First-principles data

rev-vdW-DF2 gives monoclinic GeAs (C2/m) a mass density of 5.17 g/cm3 and a decomposition energy (negative if stable) of -9 meV/atom. Measurements on it find a density of 5.37 g/cm³ (SiAs type, directly measured density). DFT-r2SCAN gives Hg6S5Se (C2/m) a mass density of 9.298 g/cm3, an average nearest-neighbour interatomic distance of 2.734 Å, a lattice parameter along the a axis of 6.820 Å, a unit cell dimension b of 11.79 Å, a length of lattice vector c of 6.808 Å and a cell angle beta (conventional cell) of 109.6 degrees. r2SCAN+U+rVV10 predicts that Rb$_{2}$WCl$_{6}$ (C2/m, no. 12) has a mass density of 3.85 g/cm3. DFT-r2SCAN predicts that amorphous W$_{0.63}$Ir$_{0.37}$ (remark: a learned potential made the glass; some cells are partly ordered) has a ρ of 19.6 g/cm3. r2SCAN+rVV10 gives La$_{3}$GdO (Pm-3m, no. 221) a mass density of 7.08 g/cm3, a decomposition energy (negative if stable) of -1 meV/atom, an E$_{coh}$ per atom of 5.23 eV/atom and a density of states at the Fermi level of 0.78 per eV per atom. r2SCAN+U+rVV10 gives Mg$_{4}$Co$_{8}$Si$_{16}$O$_{39}$(OCN)F$_{9}$ (P1, no. 1) a mass density of 2.73 g/cm3 and a decomposition energy (negative if stable) of 38 meV/atom. r2SCAN+U gives V2O5 (P212121) a mass density of 2.97 g/cm3 and a decomposition energy (negative if stable) of 35 meV/atom. Measurements on V2O5 (Pmmn) find a density of 3.357 g/cm³. r2SCAN+rVV10 predicts that CdAu$_{2}$SnSeS$_{3}$ (Cm, no. 8) has a mass density of 6.81 g/cm3, a decomposition energy (negative if stable) of 141 meV/atom and an E$_{coh}$ per atom of 3.32 eV/atom.